Simulation summary

amorphous Si0.79B0.12Ba0.09O1.37N0.32
functional: r2SCAN with HSE06's shift
remark: a learned potential made the glass
computed Tauc gap energy ET: 5.690 eV
optical constant n at 633 nm: 1.599

Ca6Ag2AuN [P2_1/c]
functional: DFT (r2SCAN)
density of states at the Fermi energy: 0.30 per eV per atom